| formula | space group | system | method | remark | result |
|---|---|---|---|---|---|
| WTe | P6_3/m | (10-10) facet | r2SCAN+rVV10 | - | E_vac − EF 5.02 eV |
| CaAu6Zn4 | P-6m2 | - | DFT-r2SCAN | - | Fermi-level DOS projected onto Ca 3d orbitals (per eV per Ca atom) 0.58; Fermi-level DOS projected onto Au 5d orbitals (per eV per Au atom) 0.076; Fermi-level DOS projected onto Zn 3d orbitals (per eV per Zn atom) 0.007 |
| Li4PaNp3S8 | R-3m | - | DFT-HSE06 | - | calculated electronic band gap 0.00 eV |
| Ca2Si | P6_3/mmc | - | DFT-r2SCAN | - | imaginary dielectric function ε2 (interband only) at 3 eV 11; imaginary dielectric function ε2 (interband only) at 5 eV 8.1 |
| Ag2AlBS4 | I-4 | - | DFT-r2SCAN | - | C11 113 GPa; C12 69.1 GPa; C13 71.6 GPa; C33 99.0 GPa; C44 21.9 GPa; C66 37.4 GPa |
| Ca3Bi2Te6 | R-3m | - | r2SCAN+rVV10 shifted to the HSE06 gap | - | no(589 nm) 4.76; refractive index along the c axis at 589 nm 4.05 |
| α-quartz SiO2 | - | hafnium–carbon complex (Hf_Si–C_O) | DFT-HSE06 | C_O–Hf_Si(+3) has rearranged away from the named sites; C_O–Hf_Si(+3) may not be converged; the host may rearrange around C_O–Hf_Si(+3) | total magnetization for charge state q = +3 1 μB |
| TiPt6Cu3 | P2_1/m | - | DFT-r2SCAN | - | Fermi-level DOS projected onto Ti 3d orbitals (per eV per Ti atom) 0.42; Fermi-level DOS projected onto Pt 5d orbitals (per eV per Pt atom) 0.54; Fermi-level DOS projected onto Cu 3d orbitals (per eV per Cu atom) 0.23 |
| SbGaN2 | P-3m1 | - | DFT-r2SCAN | - | calculated electronic band gap 0.00 eV |
| Sr3Ti2AlO9 | P-3m1 | hafnium dopant on a titanium site, sublattice concentration 1/6 | optPBE-vdW | - | density of states N(E) averaged over approximately EF ± 0.4 eV 0.392 states/eV per atom |
| TaPt2Ag | I4/mmm | - | DFT-r2SCAN | - | V/N 15.9 Å^3/atom |
| HfTiCo2B6 | C2/m | - | DFT-r2SCAN | - | V/N 8.6 Å^3/atom |
| Ca2CuAlO5 | Ima2 | at a temperature of 300 K | DFT-r2SCAN | - | 100 × F_cubic/F_harmonic at classical thermal displacements 17; % of heat-carrying phonon scattering from 4ph processes 7; coherences' conductivity κC as a percentage of total lattice thermal conductivity 15 |
| In0.5625Ga0.4375P/In0.375Al0.625P on GaAs(001) | - | - | HSE06 + SOC | - | Ec(In0.375Al0.625P) - Ec(In0.5625Ga0.4375P) -0.047 eV; Ev(In0.5625Ga0.4375P) - Ev(In0.375Al0.625P) 0.353 eV; calculated band gap of In0.5625Ga0.4375P 1.835 eV; calculated band gap of In0.375Al0.625P 2.141 eV |
| K3Y2HfS6 | C2/m | - | DFT-r2SCAN | - | Fermi-level DOS projected onto Y 4d orbitals (per eV per Y atom) 0.82; Fermi-level DOS projected onto Hf 5d orbitals (per eV per Hf atom) 1.50; Fermi-level DOS projected onto S 3p orbitals (per eV per S atom) 0.078 |
| AuAg3 | I4/mmm | -3% biaxial strain in the (001) plane, other dimensions held | DFT-HSE06 | - | frequency of the lowest Γ-point optical mode (negative values denote imaginary frequencies) 100.8 cm^-1 |
| Heusler MgNi2Sb | - | - | DFT-r2SCAN | - | Drude plasma energy ħΩ_p 5.80 eV; rms band velocity at the Fermi level 6.81 ×10⁵ m/s; electrical resistivity times electron MFP 10.1 ×10⁻¹⁶ Ω m² |
| SrBiGaS4 | P2_1/m | - | r2SCAN+rVV10 shifted to the HSE06 gap | - | refractive index nb at 589 nm 2.84; refractive index at 589 nm for light polarized at 32° to a 2.92; refractive index at 589 nm at 14° to the c axis 2.95 |
| CaTi2Sb2O | P4/mmm | - | DFT-r2SCAN | - | Vzz at the O nucleus -1.06 ×10²¹ V/m²; EFG asymmetry (O) 0.10; O quadrupolar coupling constant CQ (absolute value) 0.654 MHz; highest nuclear quadrupole resonance frequency of oxygen 0.196 MHz |
| AlIrO3 | P6_3/mmc | - | DFT-HSE06 | - | calculated Eg^dir 4.01 eV; calculated SOC-corrected band gap 3.90 eV; ρ_calc 9.00 g/cm^3; energy relative to competing phases 52 meV/atom |
| LaY0.5Pd0.5O3 | Pnma | randomly mixed alloy | DFT-r2SCAN | - | E_form -2.94 eV atom⁻¹ |
| NpZn3As3 | R-3 | - | r2SCAN shifted to the HSE06 gap | - | refractive index in the long-wavelength limit 3.71; electronic dielectric constant 13.7; index of refraction at 589 nm 3.83; long-wavelength Δn 0.186; birefringence at 589 nm 0.385; direct absorption onset at α = 1 μm⁻¹ 1.21 eV |
| Ag6TeS2 | C2/m | - | DFT-HSE06 | - | calculated electronic band gap 0.47 eV |
| Ti2ZrVGe2 | P-4m2 | - | PET-MAD-S 1.6 (machine-learned potential) | - | V/N 16.8 Å^3/atom |